First-principles data

With G₀W₀@r2SCAN (with r2SCAN's spin-orbit coupling added), we obtain for ZnGeO3 ilmenite a computed direct QP gap minus fundamental QP gap (G_0W_0, SOC included) of 0.22 eV.
With G₀W₀@r2SCAN (with r2SCAN's spin-orbit coupling added), we obtain for HgBe4Te5 (#82) a computed direct QP gap minus fundamental QP gap (G_0W_0, SOC included) of 0.61 eV.
Calculations on chalcopyrite MgGeP2 with G₀W₀@r2SCAN (with r2SCAN's spin-orbit coupling added) yield a computed direct QP gap minus fundamental QP gap (G_0W_0, SOC included) of 0.00 eV.